| compound | symmetry | case | functional | remark | result |
|---|---|---|---|---|---|
| Sc<sub>12</sub>MgNi<sub>6</sub> | Im-3 | - | r2SCAN | - | number of interstitial electrons per formula unit 0.67 |
| BaNpNbO6 | P-31c | - | r2SCAN | - | net magnetic moment μ 0.22 μB per atom |
| MnTiS<sub>4</sub> | P2/m | - | HSE06 | - | calculated minimum direct band gap 0.79 eV |
| RbGaCr<sub>2</sub>O<sub>8</sub> | C2/m | H<sub>i</sub> center, in equilibrium with the phases into which the crystal would decompose | r2SCAN with HSE06 band edges | - | formation energy E<sub>f</sub> of the defect with charge +1 for a Fermi level at the top of the valence band -1.23 eV; formation energy E<sub>f</sub> of the defect with charge 0 for a Fermi level at the top of the valence band 1.02 eV; formation energy E<sub>f</sub> of the defect with charge -1 for a Fermi level at the top of the valence band 4.36 eV |
| Ga<sub>5</sub>N<sub>2</sub>PAs<sub>2</sub> | R3m | - | PBEsol | - | formation energy -0.16 eV per atom |
| K<sub>2</sub>BeH<sub>4</sub> | Pnma | - | r2SCAN shifted to the HSE06 gap | - | n(0) 1.62; electronic part of the relative permittivity (ε<sub>el</sub>) 2.62; refractive index at 589 nm 1.65; optical anisotropy Δn in the long-wavelength limit 0.002; refractive-index anisotropy at 589 nm 0.002; constringence 32 |
| Sr2IrCu | R3m | - | r2SCAN+rVV10 | - | single-crystal elastic constant C11 89.1 GPa; single-crystal elastic constant C12 35.2 GPa; single-crystal elastic constant C13 10.6 GPa; single-crystal elastic constant C33 36.4 GPa; single-crystal elastic constant C44 4.7 GPa; single-crystal elastic constant C14 2.0 GPa |
| Cs<sub>2</sub>P<sub>2</sub>S<sub>6</sub> | Immm | at 300 K | r2SCAN+rVV10 | - | phonon thermal conductivity in the a direction inside one 100 nm grain 0.94 W m⁻¹ K⁻¹; single-grain lattice thermal conductivity κ<sub>l</sub> (b axis, 100 nm grain) 0.42 W m⁻¹ K⁻¹; intragrain lattice thermal conductivity along c for a grain size of 100 nm 0.62 W m⁻¹ K⁻¹ |
| CrRh4 | I4/m | -3% biaxial strain in the (001) plane | PBEsol+DMFT | - | largest screened d-shell local moment in the paramagnetic phase 1.549 μ_B; largest instantaneous d-shell magnetic moment 2.593 μ_B; quasiparticle mass enhancement 1.906 |
| Zr4Ir7Si6 | Im-3m | - | r2SCAN | - | zirconium 4d density of states at the Fermi energy per eV per zirconium atom 0.35; iridium 5d density of states at the Fermi energy per eV per iridium atom 0.20; silicon 3p density of states at the Fermi energy per eV per silicon atom 0.078 |
| dititanium oxide | P4<sub>2</sub>/mnm | on the lattice of Zr2O | r2SCAN | - | density of states within about 0.2 eV of the Fermi energy 0.893 states/eV per atom |
| Ca<sub>2</sub>IrAl<sub>3</sub> | P6<sub>3</sub>/mmc | - | r2SCAN | metallic, and in good metals electrons carry most of the heat | κ<sub>e</sub> (Wiedemann–Franz, 300 K) 18 W m⁻¹ K⁻¹; B/G ratio 1.39; longitudinal sound velocity v<sub>L</sub> 5.72 km/s; sound velocity v<sub>T</sub> (shear mode) 3.47 km/s; mean sound velocity v<sub>m</sub> 3.83 km/s; Θ<sub>D</sub> 424 K; minimum phonon thermal conductivity 0.97 W m⁻¹ K⁻¹ |
| NaDySe<sub>2</sub> | R-3m | at 300 K | r2SCAN+rVV10 | - | phonon thermal conductivity 3.8 W m⁻¹ K⁻¹; lattice thermal conductivity κ<sub>pure</sub> of isotopically pure material 3.8 W m⁻¹ K⁻¹; lattice thermal conductivity at a grain size of 100 nm 3.0 W m⁻¹ K⁻¹; lattice component of thermal diffusivity 2.3 mm²/s; constant-volume heat capacity 1.60 MJ/(m³ K); C<sub>v</sub>-weighted anharmonic phonon linewidth as % of frequency 1.6 |
| Ca<sub>3</sub>SnTe<sub>4</sub> | Cmmm | - | r2SCAN + SOC | - | energy separation of the spin-split valence bands 0.00 meV; spin-splitting parameter α of the valence band 0.00 eV Å; SOC-induced conduction-band spin splitting 0.00 meV; CB spin-splitting coefficient α 0.00 eV Å |
| TlGeIrO6 | P-31c | - | r2SCAN | - | ΔE<sub>hull</sub> 60 meV per atom; cohesive energy per atom 4.46 eV per atom; ρ<sub>calc</sub> 8.84 g/cm^3; formation energy per atom including spin-orbit coupling -1.112 eV per atom |
| La5YAu4Cd2 | I4mm | - | MACE-MPA-0 (machine-learned potential) | - | frequency of the lowest Γ-point optical mode (negative values denote imaginary frequencies) 12.60 1/cm |